Computed values

At the DFT-PBEsol level, MgLaNi2S6 (Fm-3m) shows a volume of the unit cell (Z = 4) of 707.4 Å³.
According to DFT-r2SCAN, CsKBa5Nb8O26 (P4/mmm) has a conventional cell volume of 651.9 Å³ and a number of atoms in the cell of 41.